Pd6Ba2SiB in R-3m, #166
functional: r2SCAN
optical absorption per unit volume of a small spherical particle in water between 400 and 700 nm: 20 μm²/μm³
optical absorption per unit volume of a small spherical particle in water between 700 and 1350 nm: 8.7 μm²/μm³

MnRb2I6 in Fm-3m, #225, lattice fixed to that of K2MnI6
functional: PBEsol+DMFT
maximum dynamically screened moment of a d shell in the paramagnetic state: 3.768 Bohr magnetons
maximum short-time (τ = 0) d-shell moment: 3.934 Bohr magnetons

SrBi2Ta2O9 in Aea2
functional: r2SCAN
absolute value of eQV_zz/h at the bismuth nucleus: 539 MHz
position of the highest-frequency peak in the bismuth NQR spectrum: 89.3 MHz
Vzz(Ta): -10.7 ×10²¹ V/m²
Ta-site field-gradient asymmetry parameter: 0.40
absolute value of eQV_zz/h at the tantalum nucleus: 817 MHz
position of the highest-frequency peak in the tantalum NQR spectrum: 172 MHz

TaS2 in P-3m1, #164
functional: r2SCAN+rVV10
exfoliation energy normalised by in-plane area: 22.9 meV/Å^2
layer exfoliation energy (ΔE_exf): 75 meV atom⁻¹
monolayer density of states at the Fermi level: 0.48 per eV per atom
monolayer work function: 5.16 eV
layer thickness between outermost atomic planes: 3.04 Å

Al8Fe4Eu in I4/mmm, #139
functional: r2SCAN
average second-order on-site IFC of Eu atoms: 138 N/m
average second-order on-site IFC of Fe atoms: 157 N/m
average second-order on-site IFC of Al atoms: 121 N/m

ZnYGe in P6_3/mmc, #194
functional: r2SCAN
absorptive part of the interband relative permittivity at 3 eV: 15
absorptive part of the interband relative permittivity at 5 eV: 9.8

ordered Hf0.75Zr0.25O2 in P1, #1
functional: r2SCAN
largest linear electro-optic coefficient: 7.11 pm/V
maximum electro-optic figure of merit n³r: 72.4 pm/V
largest n³r divided by the dielectric constant along the field: 3.11 pm/V

LaCuOS(001) (P4/nmm) covered by As2Te3(100) (C2/m)
functional: r2SCAN+rVV10
W_sep: 0.61 J m⁻²
shortest nearest-neighbour distance across the interface: 2.63 Å
interface dipole: -0.18 eV

antiperovskite InCo3N
functional: r2SCAN
volumetric mass density: 9.11 g/cm3
cohesive energy: 4.25 eV atom⁻¹
DOS at the Fermi level: 0.30 per eV per atom

GaCoPdSc in F-43m, #216
functional: LAK
remark: not the ground state
net magnetic moment μ: 0.29 μB/atom

OsHg2NaO4 in I-4m2, #119
functional: r2SCAN+rVV10
formation enthalpy: -0.87 eV atom⁻¹

Ca2Zn in C2/m
functional: r2SCAN
remark: metallic, and in good metals electrons carry most of the heat
Pugh ratio (K/G): 2.64
longitudinal elastic wave velocity (vl): 3.80 km/s
transverse sound velocity: 1.91 km/s
average sound speed v_avg: 2.14 km/s
Debye temperature θD: 201 K
minimum lattice thermal conductivity κ_min: 0.42 W/m·K

CsAs2Se3 in Pnma, Cl on Se's site, site 4c at 0.09 0.25 0.59
functional: r2SCAN+rVV10 with HSE06 band edges
donor level (0/+) above Ev: 1.16 eV
donor level (0/+) below Ec: 0.91 eV
acceptor level (-/0) above Ev: 1.28 eV
acceptor level (-/0) below Ec: 0.80 eV

Fe2Sr2OSe2F2 in I4/mmm, #139
functional: r2SCAN
net magnetic moment μ: 0.89 μB/atom

Fd-3m CoAl2O4(111) on R-3m MgB9N(0001)
functional: r2SCAN+rVV10 with HSE06 band edges
valence band offset of the film with respect to the substrate: -1.39 eV
conduction band offset of the film with respect to the substrate: 1.35 eV

C9H14AgN5S3 in P63/m
functional: r2SCAN+rVV10
electron DOS effective mass: 1.5 m_e
effective density of states for electrons at T = 300 K: 4.7e+19 cm^-3
energy of the next conduction band above the lowest one: 0.05 eV
hole eff. mass: 6.1 m_e
density-of-states mass md* for holes: 7.6 m_e
VB effective density of states at 300 K: 5.2e+20 cm^-3

Pt2Te3(0001) (R-3m) covered by NbSb2(20-1) (C2/m)
functional: r2SCAN+rVV10
W_sep: 0.42 J m⁻²
shortest nearest-neighbour distance across the interface: 3.26 Å
V_CPD: 0.21 eV

ReK2Rb3O6 in C2/m, #12
functional: r2SCAN
Vzz(K): 4.24 ×10²¹ V/m²
K-site field-gradient asymmetry parameter: 0.07
absolute value of eQV_zz/h at the potassium nucleus: 6.18 MHz
position of the highest-frequency peak in the potassium NQR spectrum: 3.09 MHz
Vzz(Re): 0.50 ×10²¹ V/m²
Re-site field-gradient asymmetry parameter: 0.30

alpha-Cu2P2O7 in C2/c, #15, T/K = 300
functional: r2SCAN
median vg of heat-carrying phonons: 2.8 km/s

amorphous Ge37As24Sb8Te31
functional: r2SCAN
remark: a learned potential made the glass
zero-frequency dielectric constant: 26.420

Ce2O2(CN2) in P-3m1
functional: r2SCAN
largest atomic magnetic moment: 0.91 Bohr magnetons
saturation magnetization: 0.00 T
energetic preference for ferromagnetism over the lowest-lying alternative ordering: -3 meV per magnetic atom

UInRbCl6 in P-31c, #163
functional: r2SCAN+U
electron DOS effective mass: 21 m_e
effective density of states for electrons at T = 300 K: 2.4e+21 cm^-3
spacing of the two lowest conduction bands in the spin channel of the CBM: 0.00 eV
spin splitting between the conduction band edges: 0.89 eV
hole eff. mass: 4.5 m_e
density-of-states mass md* for holes: 3.1 m_e

Ni2Y3Si3 in Cmcm, #63
functional: r2SCAN
electron occupation of the 4d subshell per yttrium atom: 2.2
Y 4d-band center vs. EF (occupied states): -2.56 eV
electron occupation of the 3d subshell per nickel atom: 8.9
Ni 3d-band center vs. EF (occupied states): -2.06 eV
electron occupation of the 3p subshell per silicon atom: 3.1
Si 3p-band center vs. EF (occupied states): -2.79 eV

ordered VS0.5Se0.5Te in P3m1, #156
functional: rVV10+SOC
computed electronic band gap: 0.00 eV

C18H13BF2N2O3 in P-1, #2
functional: r2SCAN+SOC
hole-band spin splitting: 0.00 meV
valence-band spin-splitting strength αv: 0.00 eV Å
conduction-band spin splitting: 0.00 meV
linear spin-splitting coefficient of the conduction band: 0.00 eV Å

RhNiMg2Ge2 in Ibam, #72
functional: r2SCAN
absorptive part of the interband relative permittivity at 0.5 eV: 64
absorptive part of the interband relative permittivity at 0.75 eV: 34
absorptive part of the interband relative permittivity at 1 eV: 25
absorptive part of the interband relative permittivity at 1.25 eV: 17
absorptive part of the interband relative permittivity at 1.5 eV: 14
absorptive part of the interband relative permittivity at 2 eV: 13

ordered Mg0.4Zn0.6Se0.8Te0.2 in R3m, #160, ε_[1-100] = -2.4%, uniaxial
functional: HSE06
computed direct band gap: 1.396 eV
strain-induced change in total energy: 2.864 meV atom⁻¹
uniaxial stress (tension positive): -1.466 GPa

PtRh2Ru in I-4m2, #119, (100)-oriented surface, t_film = 3.8 Å
functional: PBEsol
γ_surf: 2.81 J m⁻²

PdRb2H6 in Fm-3m, #225, -0.5% isotropic strain within the (001) plane
functional: r2SCAN
mean atomic volume: 17.1 Å³ per atom

SrBaSi in F-43m, #216
functional: PET-OMAD-S (machine-learned potential)
formation enthalpy: -0.34 eV atom⁻¹

BaHfP2 in R-3m
functional: r2SCAN
lowest optical-branch frequency at the BZ center (negative for an imaginary mode): 82.73 cm^-1

GaPO2S2 in C2
functional: r2SCAN
mean atomic volume: 18.9 Å³ per atom